W₂MoCr (P4/mmm) was studied in DFT (r2SCAN), where its real part ε_1 of the complex permittivity for 633 nm light equals 4.4 and its imaginary dielectric function ε_2(633 nm) equals 25.

NaLaSe2 (R-3m) was studied in hybrid DFT (HSE06), where its optical permittivity ε_opt equals 5.27, its index of refraction (n) equals 2.30, its double refraction equals 0.242, its R (below E_g) equals 0.155 and its electronic polarizability equals 15.7 Å³ per formula unit.

SrCr2(SeO3)4 (P2/m) was studied in r2SCAN+U, where its density-of-states mass of conduction electrons equals 7.0 m_e, its effective DOS N_c (T = 300 K) equals 4.7e+20 cm^-3, its energy offset of the next same-spin conduction band equals 0.02 eV, its effective mass of a hole (m*_h) equals 13 m_e, its valence band DOS mass equals 14 m_e and its valence band effective density of states N_v at 300 K equals 1.3e+21 cm^-3.

Within PET-OMat-S (machine-learned potential), quaternary Heusler CrFeCoGe is found to have a formation energy of -0.07 eV atom⁻¹.

Li on Sr's site in orthorhombic Sr2Si (Pnma) (site 4c at 0.15 0.25 0.58) was studied in DD-RSH-CAM, where its (0/-1) CTL above the VBM equals 0.01 eV and its (0/-1) CTL below the CBM equals 0.75 eV.

ordered LuScS₂Br₀.₅Cl₁.₅ (Fmm2) was studied in r2SCANh (remark: doubtful: it includes the strain energy of another functional's geometry), where its energy relative to the composition-weighted average of LuScS₂Br₂ and LuScS₂Cl₂ in their Pmm2 forms equals 2.411 meV per atom.

Cs2K2Cd4AsP3 (Cm) was studied in DFT (PBEsol), where its lowest Γ-point phonon frequency excluding acoustic modes (imaginary reported as negative) equals 39.70 cm-1.

Within DFT (r2SCAN), Ho(SeO₃)Cl (Pnma) is found to have an rms vibrational amplitude of holmium along a single axis at T = 298 K of 0.087 angstrom, an rms vibrational amplitude of selenium along a single axis at T = 298 K of 0.097 angstrom, an rms vibrational amplitude of chlorine along a single axis at T = 298 K of 0.146 angstrom and an rms vibrational amplitude of oxygen along a single axis at T = 298 K of 0.123 angstrom.

ordered Mg₀.₄Cd₀.₄Hg₀.₂Te (R3m) was studied in HLE17, where its harmonic average of the effective mass of holes over crystal directions equals 0.306 m_e.

BaGa₄Sb₂O₁₂ (I4/m) (at T = 300 K) was studied in DFT (r2SCAN), where its median heat-carrier MFP equals 38 nm, its median group velocity v_g of the heat carriers equals 3.1 km/s and its median phonon scattering time for heat-carrying modes equals 14 ps.

ordered Ga₀.₂₅Sc₀.₂₅In₀.₅N (Cm) ((100) in-plane biaxial strain of -1%) was studied in hybrid DFT (HSE06), where its theoretical min. direct gap equals 2.830 eV, its total energy per atom referenced to zero strain equals 3.389 meV per atom and its avg. in-plane stress (+ = tension) equals -4.832 GPa.

FePd₆Co (P4/mmm) was studied in PET-OMat-S (machine-learned potential), where its volume equals 14.6 Å³/atom.